Calculated properties

## stannite Cu2ZnGeSe4 in I-42m, -3.6% uniaxial strain along [100]
DFT (r2SCAN) results
strain-induced change in total energy: 4.420 meV atom⁻¹
applied uniaxial stress (σ > 0 for tension): -1.742 GPa

## Sn3ZnO4 in Amm2, -3% biaxial strain in the (001) plane
MACE-MPA-0+D3(BJ) (machine-learned potential) results
strain-induced change in total energy: 13.27 meV atom⁻¹
average in-plane normal stress (+ tensile, − compressive): -3.987 GPa

## WC-type niobium nitride, -3% [11-20] uniaxial strain
PET-OMat-S (machine-learned potential) results
strain-induced change in total energy: 16.62 meV atom⁻¹
applied uniaxial stress (σ > 0 for tension): -16.36 GPa

## iridium monoboride in Cmcm, orthorhombic, biaxial ε_∥ = -1.5%, (010) plane
MACE-MPA-0 (machine-learned potential) results
strain-induced change in total energy: 6.879 meV atom⁻¹
average in-plane normal stress (+ tensile, − compressive): -6.471 GPa

## tetragonal zircon BiVO4 in I41/amd, -0.8% biaxial strain in the (100) plane
MACE-MPA-0 (machine-learned potential) results
strain-induced change in total energy: 1.623 meV atom⁻¹
average in-plane normal stress (+ tensile, − compressive): -2.237 GPa

## ordered Cd₀.₂Zn₀.₈Te in P3m1, trigonal, biaxial ε_∥ = -1%, (0001) plane
DFT-PBEsol results
strain-induced change in total energy: 1.767 meV atom⁻¹
average in-plane normal stress (+ tensile, − compressive): -0.986 GPa

## Pb₂CdS₃ in Immm, orthorhombic, +4.5% (001) biaxial strain, out-of-plane dimension fixed
PET-MAD-S 1.6 (machine-learned potential) results
strain-induced change in total energy: 38.49 meV atom⁻¹
average in-plane normal stress (+ tensile, − compressive): 5.052 GPa

## Hg3Zn2Te5 in I-4m2, +1.2% uniaxial strain along [001]
DFT (LDA) results
strain-induced change in total energy: 0.441 meV atom⁻¹
applied uniaxial stress (σ > 0 for tension): 0.376 GPa